| Compound | Space group | Functional | Result |
|---|---|---|---|
| Cu4As | I4/m | PBEsol | unit cell volume 123.5 Å³; number of atoms in the cell 10 |
| cubic Ti3SiC4 | P-43m, #215 | PBEsol | unit cell volume (Z = 1) 98.04 Å³ |